Q: What does LDA give for calcium zirconate (CaZrO3) (space group P4/mbm)?
A: The unit cell volume (Z = 2) is 125.6 Å³.

Q: What does r²SCAN give for zinc-blende aluminum phosphide (space group F-43m)?
A: The unit cell volume (Z = 4) is 164.2 Å³ and the volume per atom is 20.52 Å³.

Task: estimate the PET-MAD-S 1.6 (machine-learned potential) result for InAlAsBi (space group P-4m2).
Answer: unit cell volume 240.8 Å³ and number of atoms in the cell 8

Task: estimate the rVV10 result for In5GaSe3S3 (space group P3m1).
Answer: unit cell volume 336.8 Å³ and number of formula units Z 1

Task: estimate the HSE06 result for Sc3Pd2Mg3Si (space group P-62m).
Answer: unit cell volume (Z = 1) 173.6 Å³

Task: estimate the r²SCAN result for MnFe2PdNi2 (space group P4/mmm).
Answer: unit cell volume (Z = 1) 74.55 Å³

Q: What does HSE06 give for Ti5Cu3 (space group Im-3m)?
A: The unit cell volume (Z = 2) is 238.8 Å³.

Q: What does r²SCAN give for Mg2CoNiGe2 (space group Ibam)?
A: The unit cell volume is 372.2 Å³ and the number of formula units Z is 4.

Q: What does r²SCAN+U give for AgCoF5 (space group P2/m)?
A: The unit cell volume (7 atoms) is 98.28 Å³.

Task: estimate the r²SCAN result for NbW4 (space group I4/m).
Answer: unit cell volume 162.6 Å³ and number of formula units Z 2

Task: estimate the LDA result for CaLaAlSn (space group Amm2).
Answer: unit cell volume 227.5 Å³, number of atoms in the cell 8 and volume per atom 28.44 Å³

Task: estimate the PBE+D3(BJ) result for ZrTiTe4 (space group P2/m).
Answer: unit cell volume 160.6 Å³, number of atoms in the cell 6 and volume per atom 26.77 Å³

Task: estimate the r²SCAN+rVV10 result for LiTlCdBr4 (space group P21/m).
Answer: unit cell volume (Z = 2) 406.1 Å³ and volume per atom 29.01 Å³

Q: What does r²SCAN+U give for Mg2MnWO6 (space group R3)?
A: The unit cell volume (hexagonal axes) is 326.1 Å³, the number of atoms in the cell is 30 and the volume per atom is 10.87 Å³.

Task: estimate the PET-OMat-S+D3(BJ) (machine-learned potential) result for Ga8Te2SeS5 (space group P3m1).
Answer: unit cell volume (16 atoms) 380.8 Å³ and volume per atom 23.80 Å³

Q: What does r²SCAN+U give for K2HgPu3O12 (space group P-1)?
A: The unit cell volume is 315.2 Å³, the number of formula units Z is 1 and the volume per atom is 17.51 Å³.

Q: What does PBEsol give for BaCa2C3N6 (space group C2/m)?
A: The unit cell volume (24 atoms) is 382.1 Å³.

Q: What does PET-OMat-S (machine-learned potential) give for wurtzite indium nitride (space group P63mc)?
A: The unit cell volume (Z = 2) is 64.35 Å³.

Q: What does r²SCAN+rVV10 give for Cs2KInCl5 (space group Cmc21)?
A: The unit cell volume is 1179 Å³ and the number of atoms in the cell is 36.

Task: estimate the PET-OMAD-S (machine-learned potential) result for cesium monoantimonide (CsSb) (space group P21/c).
Answer: unit cell volume (Z = 8) 725.5 Å³

Task: estimate the PBEsol result for CdAlInSeTe3 (space group P1).
Answer: unit cell volume (Z = 1) 219.3 Å³

Task: estimate the r²SCAN result for C14 HfAl2 (space group P63/mmc).
Answer: unit cell volume 205.0 Å³, number of atoms in the cell 12 and volume per atom 17.08 Å³

Task: estimate the r²SCAN result for MgCu2GeTe4 (space group Fmm2).
Answer: unit cell volume 909.5 Å³, number of formula units Z 4 and volume per atom 28.42 Å³

Task: estimate the r²SCAN result for MoIr2Zn2 (space group Cmmm).
Answer: unit cell volume 148.0 Å³, number of formula units Z 2 and volume per atom 14.80 Å³